First-principles data

Within r2SCAN, the (10-11) face of Zn$_{2}$SrAs$_{2}$ (P-3m1, no. 164) is found to have a surface IP of 3.78 eV.